Task: estimate the r2SCAN meta-GGA result for orthorhombic SrMgSn2 (Pnma).
Answer: 5s-projected electron count per Sn site in the occupied bands 1.6, occupied Sn 5s band center relative to the Fermi level -7.78 eV, 5p-projected electron count per Sn site in the occupied bands 3.5 and occupied Sn 5p band center relative to the Fermi level -2.67 eV

Q: What does r2SCAN+rVV10 give for monoclinic Ba6TlSb2I3 (C2/m)?
A: The 5s-projected electron count per Sb site in the occupied bands is 1.8, the centroid of the occupied Sb 5s PDOS (E_VBM = 0) is -8.30 eV, the 5p-projected electron count per Sb site in the occupied bands is 5.0, the centroid of the occupied Sb 5p PDOS (E_VBM = 0) is -1.51 eV, the 5p-projected electron count per I site in the occupied bands is 5.7 and the centroid of the occupied I 5p PDOS (E_VBM = 0) is -4.78 eV.